Calculated properties

| Compound | Space group | Functional | Volume of the unit cell [Å³] | Number of formula units Z |
|---|---|---|---|---|
| Hf2 Se8 Ti1 Zr1 | P2, monoclinic | r²SCAN+D3(BJ) | 292.8 | 1 |